CdMnAlF₇ [P2₁/m], temperature: 300
functional: Boltzmann equation in r²SCAN+U
mean phonon Γ/ω (r2SCAN+U, 300 K): 4.3 %
proportion of κ_lat due to intermode phonon tunnelling at 300 K (Boltzmann transport, r²SCAN+U): 24.17 %

mullite-type BiMn₂O₅, temperature: 300
functional: Boltzmann equation in r²SCAN+U
mean phonon Γ/ω (r2SCAN+U, 300 K): 1.4 %
proportion of κ_lat due to intermode phonon tunnelling at 300 K (Boltzmann transport, r²SCAN+U): 8.54 %